r2SCAN run on Sr2PdPt3Ga4 (P-4m2) finished: interband ε2 at 3 eV = 6.7, interband ε2 at 5 eV = 4.6
r²SCAN+rVV10 run on PdTeS (No. 156) finished: interband ε2 at 0.5 eV = 61, interband ε2 at 0.75 eV = 63, interband ε2 at 1 eV = 54, interband ε2 at 1.25 eV = 45, interband ε2 at 1.5 eV = 43, interband ε2 at 2 eV = 30
r2SCAN run on CaNiZn2 (No. 63) finished: interband ε2 at 0.5 eV = 70, interband ε2 at 0.75 eV = 40, interband ε2 at 1 eV = 37, interband ε2 at 1.25 eV = 22, interband ε2 at 1.5 eV = 19, interband ε2 at 2 eV = 13
r2SCAN run on Zr2CuAs4 (No. 115) finished: interband ε2 at 0.5 eV = 20, interband ε2 at 0.75 eV = 23, interband ε2 at 1 eV = 30, interband ε2 at 1.25 eV = 29, interband ε2 at 1.5 eV = 29, interband ε2 at 2 eV = 20